## Au2In2Se3S in Pm
PBEsol+D3(BJ) results
remark: doubtful: it relaxed to a cell whose proportions differ from the given one's by over 8%
unit cell volume: 188.6 Å³
number of formula units Z: 1

## Na3Os5Pb2 in P-3
DFT-r2SCAN results
unit cell volume: 1427 Å³
number of atoms in the cell: 60

## monoclinic HfNb3Si4 in Pm
rev-vdW-DF2 results
unit cell volume (8 atoms): 126.8 Å³

## orthorhombic BaSr5As3 in Fmmm
DFT-r2SCAN results
unit cell volume: 2445 Å³
number of formula units Z: 8